tetragonal Ga₂SiS (I-42d) | r2SCAN | ratio of bulk modulus to shear modulus 1.68 | longitudinal sound velocity 5.66 km/s | shear wave velocity 3.26 km/s | Debye velocity 3.62 km/s | Debye temperature 387 K | κph,min 0.88 W/mK
CaLa2Pd4As4 (Pmmm) | r2SCAN | V/N 21 Å^3/atom
orthorhombic La₄IrGa₃ (Pmm2) | r2SCAN+rVV10 | total magnetic moment per atom 0.0 μB per atom
hexagonal LiNbO₂ (P6₃/mmc), temperature: 300, mass of: Nb, mass: 58.9 | Boltzmann equation in r2SCAN, with Nb's mass set to 58.9 | average lattice thermal conductivity at room temperature (BTE, r2SCAN) with the atomic mass of one element changed 18.07 W/mK | largest principal value of the r2SCAN BTE lattice thermal conductivity tensor at room temperature with the mass of one element artificially altered 24.19 W/mK | lattice thermal conductivity along the least conductive direction at room temperature (BTE, r2SCAN, one element's atomic mass modified) 5.83 W/mK | lattice thermal conductivity anisotropy κ_max/κ_min at room temperature with one element's mass changed (BTE, r2SCAN) 4.15 | κ_lat (avg., isotopically pure, 300 K, r2SCAN-BTE, mass of one element modified) 18.54 W/mK | mean fractional linewidth ⟨Γ/ω⟩ at room temperature from the phonon BTE (r2SCAN, one element assigned a different mass) 1.60 %
orthorhombic BaCu₂Ge (Pmmn) | r2SCAN+rVV10 | work of adhesion to sapphire(0001) (r2SCAN+rVV10) 1.67 J/m^2 | r2SCAN+rVV10 interface energy with α-Al₂O₃(0001) 1.34 J/m^2 | r2SCAN+rVV10 ratio of work of adhesion on sapphire(0001) to work of cohesion 0.95
CaZnF4 (I41/a), Al on Zn's site | r2SCAN with HSE06 band edges | unpaired electron count at charge +1 0.00 | unpaired electron count at charge 0 1 | unpaired electron count at charge -1 0.00
SrIrO3 (C2/c) | r2SCAN | magnetisation μ0M 0.19 T | spin polarization at the Fermi level -90 %
trigonal Ba₆N₃HCl₂ (P-3m1) | r2SCAN+rVV10 shifted to the HSE06 gap | long-wavelength limit of the optical refractive index n∞ 2.24 | optical dielectric constant 5.01 | refractive index n (λ = 589 nm) 2.47 | long-wavelength birefringence 0.013 | Δn at 589 nm 0.010 | energy at which direct absorption first reaches 1 per micrometre 2.28 eV
NaLiHgSiSe4 (I-4) | PBEsol | hole conductivity effective mass (directional harmonic mean) 1.163 m_0 | Voigt–Reuss–Hill shear modulus 7.90 GPa | Hill-averaged Young's modulus 22.02 GPa | highest Γ-point phonon frequency of the simulation cell 427.7 1/cm | mixing energy relative to Li₂HgSiSe₄ and Na₂HgSiSe₄ in the I-42m structure 11.34 meV atom⁻¹ | Poisson's ratio (Hill) 0.394
tetragonal TaNbW₄Mo₂ (P-4m2) | r2SCAN | phonon-limited in-plane resistivity ρab at room temperature 5.590 micro-ohm cm | phonon-limited electrical resistivity ρc at room temperature 5.372 micro-ohm cm | electron-phonon mass enhancement parameter λ 0.227 | electron mean free path at room temperature 18.42 nm
monoclinic Hf₂ZnSi₂ (C2/m) | r2SCAN | Hf 5d projected DOS at the Fermi level (states/eV per Hf atom) 0.46 | Zn 3d projected DOS at the Fermi level (states/eV per Zn atom) 0.011 | Si 3p projected DOS at the Fermi level (states/eV per Si atom) 0.063
CaCu5-type NdPt₅, (10-10) surface plane, half a plane of Pt termination above 2 Pt | r2SCAN | work function 5.4 eV
trigonal Si₃N₄ (10-10) on top of HgCdTe₂ (100) [zincblende (110)] | r2SCAN+rVV10 with HSE06 band edges | valence band step from the substrate to the film -1.55 eV | conduction band step from the substrate to the film 4.16 eV
EuBr2 (P-3m1) | HSE06 | calculated smallest valence-to-conduction band separation at the same k-point 3.29 eV
monoclinic Na₅OsO₆ (C2/m) | r2SCAN | CBM effective mass 4.10 m_0
MgPd3Sn3 (R-3), 119Sn Mössbauer spectrum | r2SCAN | isomer shift at Sn nuclei (CaSnO₃ or SnO₂ standard) 1.85 mm/s | QS(Sn) 1.26 mm/s | electric field gradient Vzz at Sn -14.4 ×10²¹ V/m² | asymmetry parameter η of the Sn EFG tensor 0.55
stannite-type Cu₂ZnGeS₄ | r2SCANh | total magnetic moment per atom 0.0 μB per atom
Fe(110) on Ca-ended CaZrO3(010) (orthorhombic perovskite structure) | r2SCAN+rVV10 with HSE06 band edges | n-type Schottky barrier 1.73 eV
orthorhombic BaIrB (Cmce) | r2SCAN | formation energy -0.5 eV atom⁻¹
rhombohedral SrAg₃ (R-3m) | PBEsol | lowest optical-branch frequency at the BZ center (negative for an imaginary mode) 47.94 1/cm
trigonal La₂Bi₄O₉ (P-3c1) | r2SCAN | hole effective mass in the ab plane 0.74 m_0 | c-axis hole effective mass 2.0 m_0
orthorhombic BaCaZr₂O₆ (Imm2) | r2SCAN + spin-orbit coupling | valence-band spin-splitting energy 0.00 meV | spin splitting ΔCB 6 meV | CB spin-splitting coefficient α 0.12 eV Å
hexagonal La₂Ni₇Ga₁₂ (P-6) | r2SCAN | La 5d projected DOS at the Fermi level (states/eV per La atom) 0.41 | La 4f projected DOS at the Fermi level (states/eV per La atom) 0.042 | Ni 3d projected DOS at the Fermi level (states/eV per Ni atom) 0.31 | Ga 4s projected DOS at the Fermi level (states/eV per Ga atom) 0.026 | Ga 4p projected DOS at the Fermi level (states/eV per Ga atom) 0.17
monoclinic C₁₀H₁₀O₆ (C2/c) | r2SCAN+rVV10 | shortest H–O bond length 0.98 Å | shortest C–H bond length 1.08 Å | shortest C–O bond length 1.22 Å | C–C nearest-neighbor distance 1.39 Å
LaInTe2 (Amm2), at 300 K | r2SCAN+rVV10 | lattice thermal conductivity κL in the a direction 1.5 W/mK | b-axis lattice thermal conductivity 1.7 W/mK | lattice thermal conductivity along [001] 0.81 W/mK
monoclinic Ca₂Ti₃O₈ (C2/m) | GW (G0W0 from r2SCAN) | calculated smallest valence-to-conduction band separation at the same k-point 5.07 eV | quasiparticle weight at the valence band maximum 0.74 | Z factor at the conduction band edge 0.75
monoclinic YBi₂InO₆ (P2₁/c) | r2SCAN | stiffness matrix element C46 -3.8 GPa
monoclinic Co₃Si₅ (C2/m) | r2SCAN | formation energy -0.4 eV atom⁻¹
ScWN3 (R3c) | r2SCAN | theoretical density 7.78 g/cm³ | cohesive energy Ec 6.38 eV atom⁻¹
Zn2GaO2N (Cmc21), holes | HSE06 + spin-orbit coupling | Seebeck coefficient at room temperature and a carrier concentration of 1e+18 cm⁻³ 626 μV/K | Seebeck coefficient at room temperature and a carrier concentration of 1e+19 cm⁻³ 428 μV/K | Seebeck coefficient at room temperature and a carrier concentration of 1e+20 cm⁻³ 236 μV/K | Seebeck coefficient at room temperature and a carrier concentration of 1e+21 cm⁻³ 90 μV/K
orthorhombic Y₆Rh₂Al (Immm) | r2SCAN (remark: metallic, and in good metals electrons carry most of the heat) | ratio of bulk modulus to shear modulus 2.17 | longitudinal sound velocity 4.39 km/s | shear wave velocity 2.34 km/s | Debye velocity 2.62 km/s | Debye temperature 264 K | κph,min 0.58 W/mK
trigonal Mg₂In₂Te₅ (P-3m1) | r2SCAN+rVV10 | hole effective mass in the ab plane 0.79 m_0